Task: estimate the r²SCAN result for Ba3As2P (space group P-62m) (remark: doubtful).
Answer: harmonic mean of the directional hole effective masses 0.772 m_e